Simulation summary

Mg6TiO8 [Fm-3m]; hybrid DFT (HSE06); cell volume V (60 atoms) 597.6 Å³
La4Se3SCl4 [Pm]; DFT (r2SCAN); cell volume V (12 atoms) 301.2 Å³
cubic FeIr7 [Fm-3m]; SevenNet-l3i5 (machine-learned potential) (remark: not the ground state); cell volume V (Z = 4) 456.0 Å³
LiAlH4 [Pnma]; DFT (r2SCAN); cell volume V (24 atoms) 273.6 Å³; volume per atom 11.40 Å³
CdSnSe2 [R-3m]; DFT-PBEsol; cell volume V (hexagonal axes, 12 atoms) 292.3 Å³; volume per atom 24.36 Å³
orthorhombic K2PdBr3F [Amm2]; r²SCAN+rVV10; cell volume V 378.3 Å³; number of atoms in the cell 14
Hf2SnS5Te [P3m1]; rev-vdW-DF2; cell volume V (Z = 1) 211.7 Å³
orthorhombic Mg2Al2O5 [Ima2]; SevenNet-l3i5 (machine-learned potential); cell volume V 361.1 Å³; number of atoms in the cell 36; volume per atom 10.03 Å³
V4AuAlC2 [P-6m2]; DFT (r2SCAN); cell volume V 96.88 Å³; number of formula units Z 1
tetragonal Ti2MoCu [P4/mmm]; DFT (r2SCAN); cell volume V (4 atoms) 60.28 Å³
rhombohedral Be3ZnTe4 [R3m]; MACE-MPA-0+D3(BJ) (machine-learned potential); cell volume V (hexagonal axes) 569.5 Å³; number of atoms in the cell 24; volume per atom 23.73 Å³
VRu3 [Pm-3m]; TPSS; cell volume V 53.89 Å³; number of formula units Z 1